crystal & symmetry & theory & result \\
\hline
monoclinic Ga2 In2 Mg7 & C2/m & r2SCAN meta-GGA & mean Bader basin volume V$_{Bader}$ of Mg 10.2 Å³; mean Bader basin volume V$_{Bader}$ of In 38.1 Å³; mean Bader basin volume V$_{Bader}$ of Ga 45.9 Å³ \\
rhombohedral Ce3 K4 Pu1 Se8 & R$\bar{3}$m & r2SCAN+rVV10 & mean Bader basin volume V$_{Bader}$ of K 21.7 Å³; mean Bader basin volume V$_{Bader}$ of Ce 21.5 Å³; mean Bader basin volume V$_{Bader}$ of Pu 22.1 Å³; mean Bader basin volume V$_{Bader}$ of Se 40.0 Å³ \\